We ran r²SCAN + spin-orbit coupling on electrons in Cu₂CdGeTe₂Se₂ (C2, #5) (remark: The undoped crystal's own electrons and holes change the coefficient by 10 μV/K or more up to 10¹⁹ per cm³ at 600 K and up to 10¹⁹ at 900 K, and the second set's often at heavier doping and lower temperature too. Those values hang on the gap, and on giving electrons and holes the same relaxation time. r2SCAN usually makes a gap too narrow. HSE06 gives these bands a gap of 0.69 eV) and found that its Seebeck coefficient at 900 K and a carrier concentration of 1e+18 cm⁻³ is -103 uV/K, its Seebeck coefficient at 900 K and a carrier concentration of 1e+19 cm⁻³ is -156 uV/K and its Seebeck coefficient at 900 K and a carrier concentration of 1e+20 cm⁻³ is -157 uV/K. When C₃₂H₃₀O₈S₂ (P1̄, #2) is calculated with r²SCAN+rVV10, the S-site Vzz is -27.2 ×10²¹ V/m², the sulfur electric field gradient (EFG) asymmetry parameter is 0.62, the unsigned quadrupole coupling constant (QCC) of S is 45.6 MHz and the highest nuclear quadrupole resonance frequency of sulfur is 24.2 MHz. We ran HSE06 on rutile HfO₂ (temperature: 300, grain: 20) and found that its c-axis lattice thermal conductivity at 300 K from the Boltzmann transport equation with HSE06 is 36.38 W m-1 K-1. Experiment gives HfO2 (phase not stated) a thermal conductivity of 1.14 W/(m K) (298 to 698 K). When Ag₃AuS₂ (R32, #155) is calculated with PBEsol+U, the calculated smallest direct gap is 1.452 eV. We ran r²SCAN + spin-orbit coupling on CrMn3Co4 (I4/mmm) and found that its Co orbital magnetic moment (spin quantization axis along c) is 0.050 μ_B. When CuAu-type NiPt (+1.2% biaxial strain in the (100) plane) is calculated with EAM (force field), the strain energy is 2.931 meV atom⁻¹ and the average in-plane stress (tensile positive) is 3.114 GPa. We ran r²SCAN+rVV10 on C₈H₉NO₆ (Pc, #7) and found that its minimum hydrogen–oxygen bond distance d_min is 0.98 Å, its minimum hydrogen–nitrogen bond distance d_min is 1.04 Å, its minimum carbon–hydrogen bond distance d_min is 1.08 Å and its minimum carbon–oxygen bond distance d_min is 1.22 Å. When LiCaCrF₆ (P3̄1c, #163) is calculated with r²SCAN+U, the effective mass of electrons is 24.00 m₀.